First-principles data

CaRh2P2 (P-3m1) by DFT (r2SCAN) => volume of the unit cell (Z = 1) 87.90 Å³